Calculated properties

VNbO4 (I-4m2) / AM05 (remark: another spin order may be lower) / total spin moment per formula unit: 1.81 μB
EuLa2O4I (P4/mmm) / HSE06 (remark: another spin order may be lower) / net magnetic moment per formula unit: 6.0 μB
LiAcTiO4 (I-4) / HSE06 / magnetic moment: 0.00 μB/formula unit
Ni3TeO6 (trinickel tellurate) (R3) / revPBE / net magnetic moment: 2.0 μB/formula unit
HfCoNiSi2 (I-4m2) / GAM (remark: other calculations of this phase find no net moment) / net moment per formula unit: 0.62 μB
PaHSeBr (R3m) / r2SCAN+rVV10 / magnetic moment: 1.0 μB per formula unit
La2NbO4 (Ama2) / r²SCAN / net moment: 0.00 μB per formula unit
MnNiP2O8 (P2_1/m) / PBE+U (remark: other calculations of this phase find no net moment) / magnetic moment: 5.00 μB/formula unit
Co5Al (Amm2) / BLYP (remark: another spin order may be lower) / magnetic moment per formula unit: 6.77 μB
BeScAlO4 (Pnma) / r²SCAN / net moment: 0.00 μB/formula unit
MnPtPdNi (Pmmm) / PBE / magnetic moment: 4.53 μB/formula unit
Ba2Cu4USe6 (P2_1/c) / r²SCAN / net moment per formula unit: 2.00 μB
LuReB4 (Cmmm) / r²SCAN / total spin moment: 0.00 μB per formula unit
U2TlSe6 (Immm) / HSE06 (remark: other calculations of this phase find no net moment) / magnetic moment per formula unit: 4.40 μB
CaTi2Te5 (Cmcm) / r²SCAN / total magnetic moment per formula unit: 0.00 μB
LiBTe2 (I-42d) / HSE06+D3 / total magnetic moment: 0.00 μB/formula unit
rock salt mercury(II) telluride (Fm-3m) / r2SCAN+D4 / net moment: 0.00 μB/formula unit
OsBe4Si (F-43m) / r²SCAN / total magnetic moment: 0.00 μB/formula unit
Fe2O3 (C2/c) / HSE06 / magnetic moment: 2.5 μB/formula unit
Sr3As2 (tristrontium diarsenide) (Pnma) / r²SCAN / net moment: 0.00 μB per formula unit
Ba2SrIrO6 (Fm-3m) / r²SCAN (remark: not the ground state) / magnetic moment: 3.00 μB/formula unit
AlTiTaO6 (P-42_1m) / r²SCAN / magnetic moment: 0.00 μB per formula unit
ScNi3 (Pm-3m) / LDA / net moment per formula unit: 0.00 μB
Cu16Al16GeTe15S16 (P1) / B3LYP / net moment: 0.00 μB/formula unit
CaNdNi6 (R3m) / r²SCAN (remark: 4f moments left out; the magnetic order is undecided) / magnetic moment per formula unit: 1.54 μB
SrZrSe3 (strontium zirconium selenide) (Pnma) / HSE06+D3 / net magnetic moment per formula unit: 0.00 μB
Ti3Zn (P6_3/mmc) / r²SCAN (remark: the magnetic order is undecided) / total spin moment: 1.01 μB/formula unit
CaCu5-type lanthanum pentanickel (P6/mmm) / PBEsol / total spin moment per formula unit: 1.08 μB
Cu3O4 (I4_1/amd) / r2SCAN+U / net magnetic moment: 3.00 μB per formula unit
Fe3Co3Pt2Ni2 (P4mm) / r²SCAN (remark: another spin order may be lower) / net magnetic moment per formula unit: 16.80 μB
Cu2SnSe2S (Cmc21) / PBEsol / total spin moment per formula unit: 0.00 μB
MnPdZn2 (Fm-3m) / r²SCAN / net moment: 3.9 μB per formula unit